Simulation summary

InAl4P3As2 (space group Imm2), -1.2% biaxial strain in the (001) plane by SevenNet-l3i5 (machine-learned potential) -> lowest q = 0 optical phonon frequency ν_opt (minus sign if imaginary) 64.95 cm^-1
BiNa₂Rb (space group Pmmn) by MACE-MPA-0 (machine-learned potential) -> lowest q = 0 optical phonon frequency ν_opt (minus sign if imaginary) 45.06 cm^-1
AlAs₄BIn₂ (space group Amm2), +1.5% biaxial strain in the (001) plane by DFT-PBEsol -> lowest q = 0 optical phonon frequency ν_opt (minus sign if imaginary) 44.05 cm^-1
AlBaGaSe₄ (space group Ama2), +3% uniaxial strain along [001], other dimensions held by DFT (r2SCAN) -> lowest q = 0 optical phonon frequency ν_opt (minus sign if imaginary) 37.66 cm^-1, relative permittivity ε_r (electronic contribution, averaged over directions) 4.934, polarization-averaged long-wavelength refractive index 2.221
BaGaInPd (space group R3m) by hybrid DFT (HSE06) -> lowest q = 0 optical phonon frequency ν_opt (minus sign if imaginary) 69.49 cm^-1
B₄TiW₃ (space group Pmm2) by PET-OMAD-S (machine-learned potential) -> lowest q = 0 optical phonon frequency ν_opt (minus sign if imaginary) 119.5 cm^-1
zinc diarsenide (space group Pna2₁), on the lattice of ZnP2 by PET-MAD-S 1.6 (machine-learned potential) -> lowest q = 0 optical phonon frequency ν_opt (minus sign if imaginary) 35.94 cm^-1
Ag₂CuPd (space group I4/mmm) by DFT-PBEsol -> lowest q = 0 optical phonon frequency ν_opt (minus sign if imaginary) 123.5 cm^-1
Heusler ZrPd2Al (space group Fm-3m), +3% biaxial strain in the (001) plane by WC -> lowest q = 0 optical phonon frequency ν_opt (minus sign if imaginary) 63.54 cm^-1
Rb2Li2ThO4 (space group C2/m), +0.75% biaxial strain in the (010) plane by DFT (r2SCAN) -> lowest q = 0 optical phonon frequency ν_opt (minus sign if imaginary) 42.77 cm^-1, relative permittivity ε_r (electronic contribution, averaged over directions) 3.196, polarization-averaged long-wavelength refractive index 1.788
Cd6ZrO8 (space group Fm-3m) by PBEsol+U+D3(BJ)-ATM -> lowest q = 0 optical phonon frequency ν_opt (minus sign if imaginary) 53.11 cm^-1
I₄In₂Sr (space group C2/m) by DFT (r2SCAN) -> lowest q = 0 optical phonon frequency ν_opt (minus sign if imaginary) 24.93 cm^-1, relative permittivity ε_r (electronic contribution, averaged over directions) 4.604, polarization-averaged long-wavelength refractive index 2.146